First-principles data

According to r2SCAN+rVV10, glassy In20Te80 (remark: a learned potential made the glass) has a mass density of 5.731 g/cm³, a mean coordination number of 2.87, an average nearest-neighbor bond length of 2.859 Å and an energy of formation of -0.104 eV/atom.

At the r2SCAN meta-GGA level, ErGa7 in Fm-3m shows a ρ of 7.33 g/cm³ and a D(EF) of 0.477 per eV per atom.

According to r2SCAN meta-GGA, ordered CoGe0.25Si0.75 in R3 has a ρ of 7.49 g/cm³, an energy above the convex hull of competing phases of 42 meV/atom, an atomization energy per atom of 4.94 eV/atom and a D(EF) of 0.17 per eV per atom.

According to r2SCAN meta-GGA, Mn2Al3Si2 in Cm has a ρ of 4.45 g/cm³, an energy above the convex hull of competing phases of 130 meV/atom, an atomization energy per atom of 3.94 eV/atom and a D(EF) of 0.28 per eV per atom.